Calculated properties

1. magnesium aluminum fluoride MgAlF5 (Immm), (101) face, outermost layer a half-occupied layer of AlF2, subsurface F: r2SCAN empty surface states below conduction bottom 0.40 eV, tensile surface stress averaged over directions 0.7 N/m